According to RPA+ on r2SCAN's orbitals, Cu migration by the interstitial mechanism in ZrO2 (monoclinic, charge +2, unpaired electrons: 1) (remark: this method missed its lab check) has an energy barrier for migration in three dimensions of 3.14 eV.

According to r2SCAN, interstitial Be diffusion in monoclinic hafnium oxide (doubly positive) (remark: this method missed its lab check) has an E<sub>mig</sub> for diffusion along [0 0 1] of 0.59 eV.

According to r2SCAN, diffusion of Al-site Sc via Al vacancies in corundum alumina (triply negative) (remark: this method missed its lab check) has an energy barrier for migration in three dimensions of 2.52 eV.